DFT results

LDA run on CaIrO3 in Cmcm finished: net moment per formula unit = 0.00 μB
r2SCAN run on BaTiN2 in Cmce finished: total spin moment = 0.00 μB per formula unit